With PBE, we obtain for Mn (#229) (remark: not the ground state) a unit-cell volume (2 atoms) of 21.99 Å³ and a volume per atom of 11.00 Å³.

Calculations on Cs₂Rb₂HgBi₂ (#166) with SevenNet-0 (machine-learned potential) yield a conventional cell volume (hexagonal axes) of 1246 Å³ and a number of atoms in the cell of 21.

With r²SCAN, we obtain for YRh3 (P63/mmc) a volume of the conventional unit cell (24 atoms) of 410.4 Å³.

Calculations on La2Ni3RuSb4 (P-4m2) with r²SCAN yield a volume of the unit cell (Z = 1) of 206.5 Å³ and a volume per atom of 20.65 Å³.

Calculations on PtAu₃In₂ (#12) with PBEsol yield a volume of the conventional unit cell of 449.6 Å³ and a number of atoms in the cell of 24.

Calculations on LaAu (#62) with LAK yield a volume of the conventional unit cell (8 atoms) of 236.1 Å³ and a volume per atom of 29.51 Å³.

Calculations on GeSe (P63/mmc) with r2SCAN+rVV10 yield a volume of the conventional unit cell of 88.53 Å³, a number of atoms in the cell of 4 and a volume per atom of 22.13 Å³.

With LDA, we obtain for TaTe₂ (#194) a unit cell volume of 150.6 Å³, a number of atoms in the cell of 6 and a volume per atom of 25.09 Å³.

Calculations on C₁₀H₉ClN₂O (#2) with HSE06+D3 yield a unit cell volume (Z = 2) of 460.0 Å³.

With SG4, we obtain for TiSe (Pm-3m) a unit cell volume (Z = 1) of 31.33 Å³.

Calculations on V (Pm-3n) with r2SCAN-L yield a unit cell volume (8 atoms) of 108.8 Å³.

With vdW-DF-cx, we obtain for half-Heusler ZrCoSb a unit cell volume of 219.5 Å³ and a number of atoms in the cell of 12.

With PBEsol, we obtain for Ba₃CaSb₂O (#123) a conventional cell volume (Z = 1) of 275.8 Å³.

With r²SCAN, we obtain for Sr4MgTe5 (I4/mmm) a volume of the conventional unit cell (Z = 2) of 715.5 Å³ and a volume per atom of 35.77 Å³.

With PET-MAD-S 1.6 (machine-learned potential), we obtain for SiGe (I-4m2) a volume of the unit cell of 257.1 Å³ and a number of formula units Z of 6.

With r2SCAN+rVV10, we obtain for MoTeSe (#164) a unit cell volume (6 atoms) of 138.5 Å³.

Calculations on NaMg₄AlP₄ (#164) with LAK yield a cell volume (40 atoms) of 802.8 Å³.

With PBEsol, we obtain for HgLi₂AcBi₂ (#164) a conventional cell volume of 156.7 Å³ and a number of atoms in the cell of 6.

Calculations on WVN2 (P4/mmm) with MACE-MPA-0 (machine-learned potential) yield a cell volume V of 37.27 Å³ and a number of formula units Z of 1.

With HSE06, we obtain for orthorhombic LaInO3 (Pnma) a cell volume V (Z = 4) of 279.8 Å³ and a volume per atom of 13.99 Å³.

Calculations on LuZn₃P₃ (#194) with r²SCAN yield a volume of the unit cell (Z = 2) of 265.2 Å³ and a volume per atom of 18.94 Å³.

Calculations on AlGaP2 (P-4m2) with GFN1-xTB (tight binding) yield a unit cell volume of 87.65 Å³, a number of formula units Z of 1 and a volume per atom of 21.91 Å³.

With PBEsol, we obtain for CaInCl3 (Cmcm) a cell volume V of 545.4 Å³ and a number of atoms in the cell of 20.

With PBE, we obtain for rock salt ScS a unit cell volume of 142.3 Å³ and a number of atoms in the cell of 8.